First-principles data

| compound | symmetry | functional | result |
|---|---|---|---|
| Ca2Nb2O7 (calcium niobium oxide) | P-31m | r²SCAN | unit cell volume 212.9 Å³; number of atoms in the cell 11 |
| SnCd2SiP4 | I-4 | r²SCAN | unit cell volume (16 atoms) 373.1 Å³ |
| Bi2Te2Se | C2/m | rVV10 | unit cell volume 340.5 Å³; number of atoms in the cell 10 |
| cubic HfO2 | Fm-3m | GGA-PBEsol | unit cell volume 126.5 Å³; number of atoms in the cell 12; volume per atom 10.54 Å³ |